| compound | space group | functional | result |
|---|---|---|---|
| rock-salt AlN | - | LDA | unit cell volume 64.17 Å³; number of atoms in the cell 8 |
| W3Mo3Te8 | R3 | r²SCAN | cell volume V (hexagonal axes) 1116 Å³; number of atoms in the cell 42 |
| La2CuIn3 | P3m1 | r²SCAN | cell volume V 160.9 Å³; number of formula units Z 1 |
| TaIr3Si2 | P4/mmm | PBEsol | cell volume V 82.77 Å³; number of atoms in the cell 6; volume per atom 13.79 Å³ |
| Hf2N | P-3m1 | optPBE-vdW | unit-cell volume (3 atoms) 47.07 Å³ |
| H5NCl2 | Imm2 | vdW-DF3-opt1 | cell volume V (16 atoms) 213.1 Å³ |
| SnGe2Si6C | Cm | AM05 | unit cell volume 395.6 Å³; number of atoms in the cell 20; volume per atom 19.78 Å³ |
| HAlO2 | Pnnm | PBEsol+D3(BJ) | conventional cell volume 55.15 Å³; number of formula units Z 2 |
| Ba3MgO | Pm-3m | WC | cell volume (Z = 1) 168.2 Å³ |
| Hf2Ga2N | P4/nmm | r²SCAN | volume of the conventional unit cell (10 atoms) 181.0 Å³ |
| Ag5Zn2Fe3O10 | C2/m | r²SCAN | cell volume 476.8 Å³; number of formula units Z 2 |
| Mg2CdZnS4 | P3m1 | MACE-MPA-0 (machine-learned potential) | unit-cell volume 185.5 Å³; number of atoms in the cell 8 |